Computed values

- CoMgSi2 [Cmcm]: r2SCAN meta-GGA average net Bader charge per Mg atom 1.62 e, average net Bader charge per Co atom -1.27 e, average net Bader charge per Si atom -0.18 e
- AgSrBa [I4mm]: r2SCAN meta-GGA average net Bader charge per Ba atom 0.83 e, average net Bader charge per Sr atom 0.76 e, average net Bader charge per Ag atom -1.59 e
- Zn4LaBa [P6/mmm]: r2SCAN meta-GGA average net Bader charge per Ba atom 1.22 e, average net Bader charge per La atom 1.28 e, average net Bader charge per Zn atom -0.62 e
- GaAuSr [P63/mmc]: r2SCAN meta-GGA average net Bader charge per Sr atom 1.42 e, average net Bader charge per Au atom -1.33 e, average net Bader charge per Ga atom -0.09 e
- MnZr2Hf3 [Cmmm]: r2SCAN meta-GGA average net Bader charge per Hf atom 0.35 e, average net Bader charge per Zr atom 0.32 e, average net Bader charge per Mn atom -1.70 e
- Ti4AuC3 [P63/mmc]: r2SCAN meta-GGA average net Bader charge per Ti atom 1.70 e, average net Bader charge per Au atom -1.10 e, average net Bader charge per C atom -1.90 e
- MoCr2 [Cmcm]: r2SCAN meta-GGA average net Bader charge per Mo atom -0.33 e, average net Bader charge per Cr atom 0.16 e
- cobalt monophosphide (CoP) [Cmc21]: r2SCAN meta-GGA average net Bader charge per Co atom 0.23 e, average net Bader charge per P atom -0.23 e